Computed values

Compound & Symmetry & System & Functional & Remark & Result \\
\hline
Ba3ZrSn2O9 & P-3m1 & holes & HSE06+SOC & - & thermoelectric power at 600 K and a carrier density of 1e+18 cm⁻³ 797 uV/K; thermoelectric power at 600 K and a carrier density of 1e+19 cm⁻³ 599 uV/K; thermoelectric power at 600 K and a carrier density of 1e+20 cm⁻³ 401 uV/K; thermoelectric power at 600 K and a carrier density of 1e+21 cm⁻³ 203 uV/K \\
CaZnSi3O8 & P-1 & electrons & r2SCAN+SOC & - & thermoelectric power at 600 K and a carrier density of 1e+18 cm⁻³ -493 uV/K; thermoelectric power at 600 K and a carrier density of 1e+19 cm⁻³ -297 uV/K; thermoelectric power at 600 K and a carrier density of 1e+20 cm⁻³ -123 uV/K \\
LaAgOTe & P4/nmm, No. 129 & hole carriers & HSE06+SOC & - & thermoelectric power at 600 K and a carrier density of 1e+18 cm⁻³ 522 uV/K; thermoelectric power at 600 K and a carrier density of 1e+19 cm⁻³ 328 uV/K; thermoelectric power at 600 K and a carrier density of 1e+20 cm⁻³ 161 uV/K; thermoelectric power at 600 K and a carrier density of 1e+21 cm⁻³ 66 uV/K \\
beta-NaCaAlF$_{6}$ & - & electrons as charge carriers & r2SCAN+SOC & - & thermoelectric power at 600 K and a carrier density of 1e+18 cm⁻³ -514 uV/K; thermoelectric power at 600 K and a carrier density of 1e+19 cm⁻³ -318 uV/K; thermoelectric power at 600 K and a carrier density of 1e+20 cm⁻³ -140 uV/K \\
Ba2MgP2 & Cmc21 & holes & HSE06+SOC & - & thermoelectric power at 600 K and a carrier density of 1e+18 cm⁻³ 598 uV/K; thermoelectric power at 600 K and a carrier density of 1e+19 cm⁻³ 402 uV/K; thermoelectric power at 600 K and a carrier density of 1e+20 cm⁻³ 224 uV/K; thermoelectric power at 600 K and a carrier density of 1e+21 cm⁻³ 101 uV/K \\
tin disulfide (SnS$_{2}$) & R$\bar{3}$m, No. 166 & electrons as charge carriers & r2SCAN+SOC & - & thermoelectric power at 600 K and a carrier density of 1e+18 cm⁻³ -630 uV/K; thermoelectric power at 600 K and a carrier density of 1e+19 cm⁻³ -432 uV/K; thermoelectric power at 600 K and a carrier density of 1e+20 cm⁻³ -236 uV/K; thermoelectric power at 600 K and a carrier density of 1e+21 cm⁻³ -69 uV/K \\
Al$_{2}$Te$_{5}$ & I4/m, No. 87 & hole carriers & r2SCAN+SOC & The undoped crystal's own electrons and holes change the coefficient by 10 μV/K or more up to 10¹⁸ per cm³ at 900 K, and the second set's often at heavier doping and lower temperature too. Those values hang on the gap, and on giving electrons and holes the same relaxation time. r2SCAN usually makes a gap too narrow. HSE06 gives these bands a gap of 1.58 eV & thermoelectric power at 600 K and a carrier density of 1e+18 cm⁻³ 717 uV/K; thermoelectric power at 600 K and a carrier density of 1e+19 cm⁻³ 519 uV/K; thermoelectric power at 600 K and a carrier density of 1e+20 cm⁻³ 321 uV/K; thermoelectric power at 600 K and a carrier density of 1e+21 cm⁻³ 128 uV/K \\
BaU2O7 & I41/amd & holes & r2SCAN+SOC & The holes are so heavy that they may hop rather than move in bands, which the calculation assumes & thermoelectric power at 600 K and a carrier density of 1e+18 cm⁻³ 828 uV/K; thermoelectric power at 600 K and a carrier density of 1e+19 cm⁻³ 630 uV/K; thermoelectric power at 600 K and a carrier density of 1e+20 cm⁻³ 431 uV/K; thermoelectric power at 600 K and a carrier density of 1e+21 cm⁻³ 232 uV/K \\
Li$_{8}$CeO$_{6}$ & R$\bar{3}$, No. 148 & hole carriers & r2SCAN+SOC & - & thermoelectric power at 600 K and a carrier density of 1e+18 cm⁻³ 809 uV/K; thermoelectric power at 600 K and a carrier density of 1e+19 cm⁻³ 611 uV/K; thermoelectric power at 600 K and a carrier density of 1e+20 cm⁻³ 412 uV/K; thermoelectric power at 600 K and a carrier density of 1e+21 cm⁻³ 214 uV/K \\
ilmenite-type TlSbO$_{3}$ & R$\bar{3}$, No. 148 & electrons as charge carriers & r2SCAN+SOC & - & thermoelectric power at 600 K and a carrier density of 1e+18 cm⁻³ -705 uV/K; thermoelectric power at 600 K and a carrier density of 1e+19 cm⁻³ -507 uV/K; thermoelectric power at 600 K and a carrier density of 1e+20 cm⁻³ -308 uV/K; thermoelectric power at 600 K and a carrier density of 1e+21 cm⁻³ -118 uV/K \\
Li6MoN4 & P42/nmc & electrons & r2SCAN+SOC & - & thermoelectric power at 600 K and a carrier density of 1e+18 cm⁻³ -730 uV/K; thermoelectric power at 600 K and a carrier density of 1e+19 cm⁻³ -532 uV/K; thermoelectric power at 600 K and a carrier density of 1e+20 cm⁻³ -335 uV/K; thermoelectric power at 600 K and a carrier density of 1e+21 cm⁻³ -151 uV/K \\
Bi$_{6}$TiO$_{8}$(PO$_{4}$)$_{2}$ & C2, No. 5 & hole carriers & r2SCAN+SOC & The holes are so heavy that they may hop rather than move in bands, which the calculation assumes & thermoelectric power at 600 K and a carrier density of 1e+18 cm⁻³ 810 uV/K; thermoelectric power at 600 K and a carrier density of 1e+19 cm⁻³ 612 uV/K; thermoelectric power at 600 K and a carrier density of 1e+20 cm⁻³ 413 uV/K; thermoelectric power at 600 K and a carrier density of 1e+21 cm⁻³ 215 uV/K \\
iridium diselenide (IrSe$_{2}$) & Pnma, No. 62 & hole carriers & r2SCAN+SOC & The undoped crystal's own electrons and holes change the coefficient by 10 μV/K or more up to 10²¹ per cm³ at 300 K, up to 10²¹ at 600 K and up to 10²¹ at 900 K, and the second set's often at heavier doping and lower temperature too. Those values hang on the overlap, and on giving electrons and holes the same relaxation time. r2SCAN can close a real gap. HSE06 gives these bands no gap & thermoelectric power at 600 K and a carrier density of 1e+18 cm⁻³ 18 uV/K; thermoelectric power at 600 K and a carrier density of 1e+19 cm⁻³ 18 uV/K; thermoelectric power at 600 K and a carrier density of 1e+20 cm⁻³ 21 uV/K; thermoelectric power at 600 K and a carrier density of 1e+21 cm⁻³ 35 uV/K \\
Mg2TaN3 & C2/m & holes & HSE06+SOC & - & thermoelectric power at 600 K and a carrier density of 1e+18 cm⁻³ 632 uV/K; thermoelectric power at 600 K and a carrier density of 1e+19 cm⁻³ 436 uV/K; thermoelectric power at 600 K and a carrier density of 1e+20 cm⁻³ 259 uV/K; thermoelectric power at 600 K and a carrier density of 1e+21 cm⁻³ 127 uV/K \\
BaZnOTe & P63mc & electrons & r2SCAN+SOC & - & thermoelectric power at 600 K and a carrier density of 1e+18 cm⁻³ -480 uV/K; thermoelectric power at 600 K and a carrier density of 1e+19 cm⁻³ -292 uV/K; thermoelectric power at 600 K and a carrier density of 1e+20 cm⁻³ -142 uV/K; thermoelectric power at 600 K and a carrier density of 1e+21 cm⁻³ -75 uV/K \\
Ag$_{9}$GaS$_{6}$ & P1, No. 1 & electrons as charge carriers & HSE06+SOC & - & thermoelectric power at 600 K and a carrier density of 1e+18 cm⁻³ -347 uV/K; thermoelectric power at 600 K and a carrier density of 1e+19 cm⁻³ -166 uV/K; thermoelectric power at 600 K and a carrier density of 1e+20 cm⁻³ -53 uV/K \\